DFT results

PBEsol, quasi-harmonic to first order predicts that ScNbN2 (P63/mmc) has an average linear thermal expansion coefficient at 300 K (PBEsol) of 5.4 ppm/°C, a mean linear CTE (300–1000 K, PBEsol) of 6.8 ppm/°C and a GGA-PBEsol mean Grüneisen coefficient at 300 K of 1.61.

a fit to the RPA's screening (on r²SCAN's bands) predicts that Mg2P2Se6 (#148) has a range-separation parameter μ of 1.21 Å⁻¹.